With hybrid DFT (HSE06), we obtain for gold at the silicon position (AuSi) in amorphous Si40N40O20 (remark: this method failed its lab check in oxides; a learned potential made the glass) a standard deviation over sites of the transition level above valence band (-1/-2) of 0.51 eV.
With hybrid DFT (HSE06), we obtain for As on Si's site next to Hf on Si's site in α-quartz SiO2 (P3221) a net spin moment (charge +1) of 0 μB.
Calculations on F6 Fe1 Sn2 (P-1) with r²SCAN+U+rVV10 yield a Neel temperature of 2.3 K, a mean field temperature of 3.6 K, a Curie Weiss temperature of -4.3 K, a magnon bandwidth of 0.51 meV, a fastest magnon speed of 0.26 km/s and a slowest magnon speed of 0.10 km/s.
With DFT (r2SCAN), we obtain for Fe5CoRh2 (I4/mmm) a resistivity times mean free path along worst axis of 20.4 ×10⁻¹⁶ Ω m² and a spin polarisation of current of 77 %.